First-principles data

## cubic Laves phase LaIr2
revPBE results
ΔE_f: -0.70 eV atom⁻¹

## Zn5Ga3Al3 [R3m]
r2SCAN meta-GGA results
ΔE_f: 0.06 eV atom⁻¹

## SrHg2Sn2 [I4/mmm]
PBEsol+D3(BJ) results
remark: doubtful: it includes the strain energy of another functional's geometry
ΔE_f: -0.41 eV atom⁻¹

## Na2BaBi2 [R-3m]
HSE06+D3 results
ΔE_f: -0.69 eV atom⁻¹